Simulation summary

Compound  Space group  System  Method  Remark  Result
orthorhombic lanthanum magnesium nitride (LaMg3N3)  #62  -  r²SCAN  -  ΔE_f -1.0 eV/atom
SrGaPO  P63mc  at 600 K  r²SCAN  -  third-order force as a percentage of the second-order force for classical thermal displacements 27; four-phonon percentage of the total scattering rate of heat-carrying phonons 16; wave-like tunneling share of κ_L in percent 2
triclinic silver cadmium palladium chloride (Ag2CdPdCl6)  #1  -  HSE  -  theoretical band gap E_g 2.3 eV
ZrSi–Si (100) interface, with Te segregated at the interface  -  -  r2SCAN with HSE06 band edges  this method failed a lab check: a barrier's change on adding atoms  Schottky barrier to the conduction band 0.367 eV; Schottky barrier to the valence band 0.752 eV
ZnO (11-20) on an InN (10-10) substrate  -  -  r2SCAN+rVV10  -  work of separation W_sep 1.47 J/m^2; closest atomic contact across the interface 1.97 angstrom; interface dipole Δ 0.314 eV
tetragonal Bi2Cu2O2SeS  #99  -  r2SCAN+SOC  The undoped crystal's own electrons and holes change the coefficient by 10 μV/K or more up to 10¹⁸ per cm³ at 300 K, up to 10¹⁹ at 600 K and up to 10²⁰ at 900 K, and the second set's often at heavier doping and lower temperature too. Those values, of which some even have their sign reversed, hang on the gap, and on giving electrons and holes the same relaxation time. r2SCAN usually makes a gap too narrow. HSE06 gives these bands a gap of 0.82 eV  intrinsic Seebeck coefficient along the a axis at room temperature -224 μV/K; intrinsic Seebeck coefficient along the a axis at 600 K -164 μV/K; intrinsic Seebeck coefficient along the a axis at 900 K -145 μV/K; thermopower S (undoped, c direction, 300 K) -348 μV/K; thermopower S (undoped, c direction, 600 K) -146 μV/K; thermopower S (undoped, c direction, 900 K) -123 μV/K
monoclinic lead selenide (PbSe3)  #11  -  r2SCAN+rVV10  -  44 component of the elastic stiffness tensor in Voigt notation 20.0 GPa; 55 component of the elastic stiffness tensor in Voigt notation 4.2 GPa; 66 component of the elastic stiffness tensor in Voigt notation 9.0 GPa; 15 component of the elastic stiffness tensor in Voigt notation -4.0 GPa; 25 component of the elastic stiffness tensor in Voigt notation 0.9 GPa; 35 component of the elastic stiffness tensor in Voigt notation -1.3 GPa
PtCoAl  P-62m  -  GGA-PBEsol  -  electronic density of states near the Fermi level (within about 0.2 eV) 0.675 states/eV per atom; DOS spin polarization near E_F -42.83 %; Voigt–Reuss–Hill shear modulus 44.18 GPa; isotropic Young's modulus in the Voigt–Reuss–Hill (VRH) scheme 123.0 GPa; maximum spin magnetic moment on a single atom 1.127 μB; structural energy difference relative to the C2/m form 188.2 meV per atom
tetragonal Fe-Ni-Al compound Fe2Ni5Al  #139  -  r²SCAN  -  L* value 83; CIELAB a* (+ red, − green) -1; CIELAB b* 1; CIELAB chroma C* 1
In2Se3  C2/m  -  r2SCAN+rVV10  -  E_exfol 20.0 meV/Å²; E_exfol/atom 54 meV per atom; ionization potential of the 2D sheet 6.45 eV; monolayer EA 5.21 eV
Ti3Ni5  P4/mmm  (110) surface, 10.8 Å film  WC  -  work function φ 3.9 eV
Ag2CuPdF6  P21/c  -  r²SCAN  -  effective electron mass in the b direction 1.9 m_0; electron effective mass along the a axis 7.5 m_0